Crystal, Method, Remark, Result, experimental value
orthorhombic As₂O₅(100) covered by cubic Si(100), r2SCAN+rVV10 with HSE06 band edges, -, valence band offset of Si with respect to As₂O₅ 3.29 eV; conduction band offset of Si with respect to As₂O₅ 0.62 eV, -
P63mc BeO(10-10) on Pnma SrCaSn(001), r2SCAN+rVV10 with HSE06 band edges, -, valence band offset of BeO with respect to SrCaSn -5.44 eV; conduction band offset of BeO with respect to SrCaSn 3.53 eV, -
monoclinic La₂SiO₅(101̄) covered by trigonal Er₂O₂Se(011̄1), r2SCAN+rVV10 with HSE06 band edges, 4f levels left out, valence band offset of Er₂O₂Se with respect to La₂SiO₅ 2.20 eV; conduction band offset of Er₂O₂Se with respect to La₂SiO₅ -1.06 eV, -
tetragonal CdZnTe₂(112) [zincblende (110)] covered by trigonal SnS₂(0001), r2SCAN+rVV10 with HSE06 band edges, -, valence band offset of SnS₂ with respect to CdZnTe₂ -1.82 eV; conduction band offset of SnS₂ with respect to CdZnTe₂ -1.07 eV, -
P-4m2 Ga2AsP(100) [zincblende (110)] on F-43m CuCl(110), r2SCAN+rVV10, this method missed its lab check, valence band offset of Ga₂AsP with respect to CuCl -0.28 eV; conduction band offset of Ga₂AsP with respect to CuCl 0.22 eV, -
P63mc ZnO(10-10) on R-3c Al2O3(01-12), r2SCAN+rVV10 with HSE06 band edges, -, valence band offset of ZnO with respect to Al₂O₃ 1.48 eV; conduction band offset of ZnO with respect to Al₂O₃ -4.19 eV, "the interface of ZnO with Al2O3: valence band offset = 0 eV (in size, ZnO is Al-doped)"
I41/amd Mg2NF(001) on P213 ZrOS(100), r2SCAN+rVV10 with HSE06 band edges, -, valence band offset of Mg₂NF with respect to ZrOS -0.350 eV; conduction band offset of Mg₂NF with respect to ZrOS -0.160 eV, -
Fm-3m CaTe(100) on P63/mmc MoS2(0001), r2SCAN+rVV10 with HSE06 band edges, -, valence band offset of CaTe with respect to MoS₂ 0.834 eV; conduction band offset of CaTe with respect to MoS₂ 1.41 eV, -
monoclinic ZrSe₃(001) covered by cubic ZnS(110), r2SCAN+rVV10 with HSE06 band edges, -, valence band offset of ZnS with respect to ZrSe₃ -0.324 eV; conduction band offset of ZnS with respect to ZrSe₃ 2.13 eV, -
"tetragonal ZnSiAs₂(110) covered by tetragonal AgAlS₂(110), lattice match 2", HSE06, this method missed its lab check, valence band offset of AgAlS₂ with respect to ZnSiAs₂ -1.30 eV; conduction band offset of AgAlS₂ with respect to ZnSiAs₂ 0.19 eV, -
"cubic BeS(111)A covered by hexagonal MoTe₂(0001), lattice match 2", r2SCAN+rVV10 with HSE06 band edges, -, valence band offset of MoTe₂ with respect to BeS 0.685 eV; conduction band offset of MoTe₂ with respect to BeS -2.19 eV, -
cubic InP(100) covered by rhombohedral GeTe(112̄0), r2SCAN+rVV10 with HSE06 band edges, -, valence band offset of GeTe with respect to InP 0.80 eV, -